Simulation summary

Compound	Space group	Functional	Reflectivity (450 nm) [%]	Reflectivity (550 nm) [%]	Reflectivity (633 nm) [%]	Reflectivity (650 nm) [%]
YHfCu2Sn2	P-3m1	r2SCAN meta-GGA	41	45	50	50
La2MgSi2 (lanthanum magnesium silicide)	No. 127	r2SCAN meta-GGA	51	51	52	51